DFT results

According to HSE06, the Ga–Si complex (Ga_Al–Si_Al) in w-AlN has a metastable (0/-) level relative to the valence band maximum of 5.20 eV and a metastable (0/-) level's depth below the conduction band minimum of 0.40 eV.

According to r2SCAN, hexagonal Nb3TiSi2Sn2 (space group P-6m2, no. 187) has a density of 6.757 g/cc, an average nearest-neighbour interatomic distance of 2.593 Å, an a of 3.630 Å and a c-axis length of 26.71 Å.

At the r2SCAN level, rhombohedral Ba2NiPt6P (space group R-3m, no. 166) shows a shortest Pt–P bond length of 2.35 Å, a shortest Ni–Pt bond length of 2.54 Å and a shortest Ba–Pt bond length of 3.37 Å.

At the r2SCAN+rVV10 level, monoclinic LaGeSe3 (space group P21/c, no. 14) shows a mean atomic volume of 26.6 Å^3/atom.

At the r2SCAN level, Ir2CuAgAl4 (space group C222) shows an E_f of -0.64 eV/atom.

At the PET-MAD-S 1.6 (machine-learned potential) level, rhombohedral Hf4Ti4C5 (space group R3m, no. 160) shows a bulk modulus K of 147 GPa.

At the HSE06 level, Ni incorporated on the vanadium sublattice in orthorhombic Ba2VN3 (space group Cmce, no. 64) shows a (2+/+) level relative to the valence band maximum of 0.39 eV, a (2+/+) level's depth below the conduction band minimum of 2.01 eV, a (+/0) level relative to the valence band maximum of 1.47 eV, a (+/0) level's depth below the conduction band minimum of 0.93 eV, a (0/-) level relative to the valence band maximum of 1.58 eV and a (0/-) level's depth below the conduction band minimum of 0.82 eV.

At the r2SCAN level, Sc6InS4 (space group Cmcm) shows a plasma frequency along the a axis of 2.6 eV, a plasma frequency along the b axis of 2.3 eV and an ω_p (E ∥ c) of 1.5 eV.